Task: estimate the r2SCAN result for MnPd9Te2 in No. 123.
Answer: average Bader volume of Mn 11.3 Å³, average Bader volume of Pd 16.0 Å³ and average Bader volume of Te 18.8 Å³

Task: estimate the r2SCAN+U result for NbV2O6 in P1.
Answer: mass density 4.69 g/cm3 and energy above the convex hull of competing phases 69 meV/atom